DFT results

We ran r2SCAN meta-GGA on tetragonal ZrTa5Nb4 (P4/mmm, tetragonal) and found that its absorption of a small sphere in water (400 to 700 nm) is 17 μm²/μm³ and its absorption of a small sphere in water (700 to 1350 nm) is 3.8 μm²/μm³.

We ran r2SCAN meta-GGA on orthorhombic NbW3Mo2 (Imma, orthorhombic) and found that its bulk modulus is 279 GPa.

When tetragonal EuMg3SiN4 (I41/a, tetragonal) is calculated with r2SCAN meta-GGA, the energy above hull is 0.0 meV/atom, the cohesive energy is 4.64 eV/atom and the density is 4.59 g/cm³.

We ran r2SCAN+U on škáchaite (CaCo(CO3)2) and found that its vibrational free energy (50 K) is 103 meV/atom, its vibrational free energy (100 K) is 102 meV/atom, its vibrational free energy (200 K) is 94 meV/atom, its vibrational free energy (298 K) is 80 meV/atom, its vibrational free energy (600 K) is 7 meV/atom and its vibrational free energy (1000 K) is -139 meV/atom.

When Sn-119 Moessbauer spectrometry of rhombohedral Li4Cd2Sn (R-3m, rhombohedral) is calculated with r2SCAN meta-GGA, the isomer shift against CaSnO3 or SnO2 (Sn) is 1.84 mm/s, the quadrupole splitting (Sn) is -0.37 mm/s, the field gradient Vzz (Sn) is 4.46 ×10²¹ V/m² and the field gradient's asymmetry (Sn) is 0.00.

When orthorhombic Ba2AuGa5 (Cmcm, orthorhombic) is calculated with r2SCAN meta-GGA, the permittivity at 633 nm (ε1) is 4.7 and the permittivity at 633 nm (ε2) is 23.

When rhombohedral Pb2CdSn2S5 (R-3m, rhombohedral) is calculated with DFT-LDA (remark: doubtful: it includes the strain energy of another functional's geometry), the formation energy is -0.5 eV/atom.

We ran SevenNet-0 (machine-learned potential) on a neutral vacant Pt site (next to 2 Ag and 10 Pt) in cubic Pt7Ag (Fm-3m, cubic) (32-atom host supercell, Ag-rich regime) and found that its formation energy is 0.9 eV.

We ran r2SCAN meta-GGA on cubic Cs2Ni2W3O12 (P213, cubic) and found that its shear modulus is 33 GPa and its Young's modulus is 82 GPa.

When Mo2TeSeS2 (P3m1) (at 600 K) is calculated with r2SCAN+rVV10, the median free path (heat carriers) is 58 nm, the median speed (heat carriers) is 3.1 km/s and the median lifetime (heat carriers) is 14 ps.

When monoclinic Rb3Sc2CrTe6 (C2/m, monoclinic) is calculated with r2SCAN+rVV10, the electrons per atom (filled shells, Rb 4p) is 6.0, the band centre from the valence band top (filled shells, Rb 4p) is -11.85 eV, the electrons per atom (filled shells, Sc 3d) is 1.6, the electrons per atom (filled shells, Cr 3d) is 4.8, the band centre from the valence band top (filled shells, Cr 3d) is -2.14 eV and the electrons per atom (filled shells, Te 5s) is 1.8.

We ran r2SCAN meta-GGA on scheelite-type ZrGeO4 (001) (terminated by 2 O, with ZrGe beneath) and found that its surface energy is 1.1 J/m2.

When monoclinic Rb2KNpCl6 (P21/c, monoclinic) is calculated with r2SCAN+U, the site moments (Np) is 3.70 μB.

We ran r2SCAN+rVV10 on monoclinic Ba2ZnAsN (P21/m, monoclinic) and found that its electron mass (at 13° from [101]) is 0.52 m_e, its electron mass (along b) is 0.60 m_e and its electron mass (at 2° from [10−1]) is 2.3 m_e.

We ran r2SCAN meta-GGA on rhombohedral Nb2AuC (R-3m, rhombohedral) (biaxial ε_∥ = +1%, (10-10) plane) and found that its lattice constant a is 3.153 Å, its lattice constant c is 21.00 Å, its density is 10.78 g/cm³, its mean distance to the nearest neighbour is 2.364 Å, its shortest distance from Nb to its first shell of neighbours is 2.169 Å and its longest distance from Nb to its first shell of neighbours is 2.186 Å.

We ran r2SCAN meta-GGA on amorphous Si60C22N18 at 2.381 g/cm³ (remark: a learned potential made the glass) and found that its static dielectric constant is 12.387.

When hexagonal Sr2PdSi3 (P6/mmm, hexagonal) is calculated with r2SCAN meta-GGA, the reflectance (450 nm) is 34 %, the reflectance (550 nm) is 39 %, the reflectance (633 nm) is 35 % and the reflectance (650 nm) is 34 %.

When Sr5Ca2 (C2/m) is calculated with r2SCAN+D4, the density of states within about 0.2 eV of the Fermi level is 1.242 states/eV per atom.

We ran r2SCAN+rVV10 on monoclinic Rb2LaPuTe4 (P2/m, monoclinic) and found that its site moments (Pu) is 4.97 μB.

We ran r2SCAN meta-GGA on rhombohedral K6TlF12 (R-3, rhombohedral) and found that its mean Bader charge (K) is 0.90 e, its mean Bader charge (Tl) is 1.91 e and its mean Bader charge (F) is -0.61 e.

When S incorporated on the O sublattice in theta-Al2O3 (C2/m, monoclinic) (on the 4i (0.16, 0, 0.61) site) is calculated with r2SCAN with HSE06 band edges (remark: further charges may be stable), the emission width at 300 K (electron capture at charge +1) is 0.74 eV.

We ran r2SCAN meta-GGA on trigonal ordered MoTe0.5S1.5 (P3m1, trigonal) and found that its mean electronic permittivity is 13.50, its mean static permittivity is 14.1, its mean polar phonon is 26 meV and its mean phonon is 32 meV.

When Cl incorporated on the O sublattice in monoclinic BaSi2O5 (C2/c, monoclinic) (8f site at (0.23, 0.01, 0.91), most favorable growth conditions for the defect) is calculated with r2SCAN with HSE06 band edges, the formation energy with Fermi level at valence band top (charge +1) is -2.21 eV, the formation energy with Fermi level at valence band top (charge 0) is 2.96 eV and the formation energy with Fermi level at valence band top (charge -1) is 7.41 eV.

When tetragonal HfV4Ru5 (P4/mmm, tetragonal) is calculated with r2SCAN meta-GGA, the nearest neighbours (V–Ru) is 2.50 Å and the nearest neighbours (Hf–Ru) is 2.92 Å.